DFT results

HSE06 predicts that monoclinic TiSiTa<sub>2</sub>C<sub>4</sub> (space group #10) has a volume of the conventional unit cell (Z = 1) of 81.01 Å³. r2SCAN+rVV10 gives cubic Ba<sub>6</sub>Ga<sub>2</sub>NF (space group #225) a volume of the conventional unit cell (Z = 4) of 1306 Å³ and a volume per atom of 32.66 Å³.